Computed values

Calculations on the (110) cubic perovskite CsHgF3 surface (terminated by half a layer of F over CsHgF) with r2SCAN yield a filled surface-state level above Ev of 0.14 eV and a scalar surface stress ½ Tr f (positive if tensile) of -0.2 N/m.
With r2SCAN, we obtain for the (100) Cs3TbF6 surface [Fm-3m] (terminated by half a layer of Cs over F) a filled surface-state level above Ev of 0.18 eV and a scalar surface stress ½ Tr f (positive if tensile) of 0.0 N/m.
Calculations on the (001) BaFe2(P2O7)2 surface [P-1] (terminated by half a layer of Ba over O) with r2SCAN+U yield a filled surface-state level above Ev of 0.83 eV and a scalar surface stress ½ Tr f (positive if tensile) of 1.4 N/m.
Calculations on the (001) monoclinic zirconium(IV) molybdate surface [C2/c] (terminated by O over O and O) with r2SCAN yield a filled surface-state level above Ev of 0.15 eV and a scalar surface stress ½ Tr f (positive if tensile) of 2.2 N/m.